Computed values

compound; symmetry; case; method; remark; result
a-La–Zr–O–N (39.2 at.% La, 4.4 at.% Zr, 34.4 at.% O and 22 at.% N); -; -; r2SCAN+rVV10; "a learned potential made the glass; this method failed its lab check; its conductivities tend to be low"; "kAF (T = 300 K) 0.681 W m⁻¹ K⁻¹; thermal diffusivity D at T = 300 K 0.355 mm²/s"
MgThN₂ (magnesium thorium nitride); Pnma; -; DFT (r2SCAN); -; "electron mass parallel to the b-axis 0.45 mₑ; c-axis electron effective mass 0.54 mₑ; electron effective mass along [100] 0.89 mₑ"
NiCuZn2; P4/mmm; -; DFT (r2SCAN); -; "bare conduction-electron plasma energy Ep 7.44 eV; smallest principal Drude plasma energy ħω_p 7.16 eV; lowest bulk plasmon energy 13.07 eV; solar absorptance αs (opaque) 32 %; visible transmittance T_vis at a film thickness of 10 nm 29 %; energy width ΔE of the hyperbolic window 0.00 eV"
LiAg2CaBr6; P-1; -; r2SCAN+rVV10; -; "dNN(Ag–Br) 2.66 angstrom; dNN(Li–Br) 2.68 angstrom; dNN(Ca–Br) 2.85 angstrom"
Li-Ba-Pt-Sn compound LiBaPt₂Sn₂; P-3m1; -; DFT (r2SCAN); -; heat of formation -0.82 eV atom⁻¹
CsAg(NO₃)₂; C2/m; -; DFT (r2SCAN); -; "G 6.6 GPa; E-modulus 17.9 GPa; transverse contraction ratio 0.36; mass density 3.86 g/cm³; bulk modulus 20.7 GPa; universal anisotropy index A^U 3.6"
Sr₆Al₇O₁₆ (strontium aluminum oxide); I-43d; (110) surface plane, outermost layer half a plane of O, subsurface Sr, AlO, SrO₂, O, Al, Al₂O₄, Al, O, SrO₂, AlO, Sr, 2 O, Sr₂Al, 2 O, Sr, AlO, SrO₂, O, Al, Al₂O₄, Al, O, SrO₂, AlO, Sr, 2 O and Sr₂Al; DFT (r2SCAN); -; work function Φ 2.51 eV
Hf-Sn compound HfSn₂; Fddd; -; DFT (r2SCAN); -; "real part of the dielectric function at 633 nm 4.6; ε2 at 633 nm 23"
BaYGaS₄ (barium yttrium gallium sulfide); P2₁/m; -; r2SCAN+rVV10; elastically unstable; "stiffness matrix element C44 19.2 GPa; stiffness matrix element C55 31.6 GPa; stiffness matrix element C66 -25.8 GPa; stiffness matrix element C15 -19.1 GPa; stiffness matrix element C25 -0.1 GPa; stiffness matrix element C35 2.1 GPa"
BiBO; Pca2₁; -; DFT (r2SCAN); signs depend on the cell's orientation; "electronic term of the EO tensor element r33 0.22 pm/V; electronic term of the EO tensor element r13 -0.61 pm/V; electronic term of the EO tensor element r23 -0.45 pm/V; electronic term of the EO tensor element r51 -0.58 pm/V; electronic term of the EO tensor element r42 -0.43 pm/V"
NaZn₂AlSe₄ (sodium zinc aluminum selenide); P1; -; N12; -; "hole eff. mass (directional harmonic avg.) 0.616 mₑ; relative energy vs. I-42m ordering 24.87 meV per atom"
Sc₂V₂O₇ (scandium vanadium oxide); P-1; -; r2SCAN+U; -; "stiffness matrix element C44 61.2 GPa; stiffness matrix element C55 62.4 GPa; stiffness matrix element C66 50.3 GPa; stiffness matrix element C14 4.8 GPa; stiffness matrix element C15 -2.0 GPa; stiffness matrix element C16 -23.5 GPa"